## Mn₁₁Fe₂Co₂₅ intermetallic (space group P1̄, triclinic)
r²SCAN results
conventional cell volume: 443.1 Å³
number of atoms in the cell: 38
volume per atom: 11.66 Å³

## magnesium rhodium nickel carbide MgRh₂NiC (space group P4/mmm, tetragonal)
LDA results
unit cell volume (5 atoms): 59.53 Å³

## copper cobalt oxide CuCo₂O₃ (space group P3m1, trigonal)
HSE results
unit-cell volume: 62.88 Å³
number of atoms in the cell: 6
volume per atom: 10.48 Å³

## samarium lutetium sulfide SmLu₃S₈ (space group P1, triclinic)
GGA-PBEsol results
volume of the unit cell: 225.9 Å³
number of atoms in the cell: 12
volume per atom: 18.82 Å³

## iron aluminum vanadium silicide Fe₆Al₃V₂Si (space group Cmmm, orthorhombic)
MACE-MPA-0 (machine-learned potential) results
unit cell volume: 273.9 Å³
number of atoms in the cell: 24

## TlInS₂-III
r²SCAN+rVV10 results
conventional cell volume (8 atoms): 189.7 Å³

## lithium lanthanum oxide LiLaO (space group P4/nmm, tetragonal)
vdW-DF3-opt2 results
volume of the conventional unit cell (Z = 2): 104.0 Å³

## strontium indium aluminum oxide Sr₂InAlO₅ (space group I4/mmm, tetragonal)
r²SCAN results
conventional cell volume (Z = 4): 534.2 Å³
volume per atom: 14.84 Å³

## Ca2Au3Zn4In (space group P-4m2)
r²SCAN results
volume of the conventional unit cell (Z = 1): 203.6 Å³

## CuIn₂ intermetallic (space group I4/mmm, tetragonal)
PBE+D3(BJ) results
unit cell volume: 119.3 Å³
number of formula units Z: 2
volume per atom: 19.88 Å³

## vanadium ruthenium palladium silicide VRuPdSi₃ (space group Pmm2, orthorhombic)
MACE-MPA-0 (machine-learned potential) results
unit-cell volume: 95.58 Å³
number of atoms in the cell: 6
volume per atom: 15.93 Å³

## rubidium aluminum selenide RbAlSe₂ (space group I4/mcm, tetragonal)
GGA-PBEsol results
unit cell volume (Z = 4): 436.5 Å³

## CaSiP₂ (space group P4₁2₁2, tetragonal)
r²SCAN results
unit cell volume: 1354 Å³
number of atoms in the cell: 64
volume per atom: 21.16 Å³

## Hg₂IrCu₃ intermetallic (space group R3̄m, rhombohedral)
r²SCAN results
volume of the conventional unit cell (hexagonal axes): 274.5 Å³
number of atoms in the cell: 18
volume per atom: 15.25 Å³

## silver nickel vanadium selenide Ag₂NiVSe₄ (space group P4̄2m, tetragonal)
r²SCAN+rVV10 results
unit cell volume (8 atoms): 201.7 Å³

## Mg₂Y₂AgAu₃ intermetallic (space group I4mm, tetragonal)
PET-MAD-S 1.6 (machine-learned potential) results
conventional cell volume (Z = 2): 330.6 Å³

## SrCu₂Ga intermetallic (space group C2/m, monoclinic)
GGA-PBEsol results
unit-cell volume (8 atoms): 162.0 Å³
volume per atom: 20.25 Å³

## Nb₂Ta₃Ru₃ intermetallic (space group R3̄m, rhombohedral)
PET-OMat-S (machine-learned potential) results
cell volume (hexagonal axes, 24 atoms): 405.9 Å³

## lithium neptunium oxide Li₃NpO₄ (space group Fmmm, orthorhombic)
SevenNet-l3i5 (machine-learned potential) results
unit cell volume: 680.0 Å³
number of formula units Z: 8

## titanium copper indium nitride Ti₄CuInN₂ (space group P6̄m2, hexagonal)
r²SCAN results
cell volume V (8 atoms): 106.8 Å³
volume per atom: 13.35 Å³

## PbGe2 (space group P-3m1)
PET-OMAD-S (machine-learned potential) results
cell volume (6 atoms): 171.4 Å³

## Cs₂PtC₂H (space group Imm2, orthorhombic)
r²SCAN results
unit-cell volume (Z = 2): 295.3 Å³

## RuPd₅ intermetallic (space group P6̄2m, hexagonal)
r²SCAN+rVV10 results
unit cell volume: 86.94 Å³
number of atoms in the cell: 6
volume per atom: 14.49 Å³

## Y6Cu5Al (space group Cmmm)
r²SCAN results
unit-cell volume: 511.4 Å³
number of formula units Z: 2